Computed values

At the PBEsol level, cubic TiMn2Ga (Fm-3m) (remark: doubtful) shows a formation energy from the elements of -0.30 eV/atom.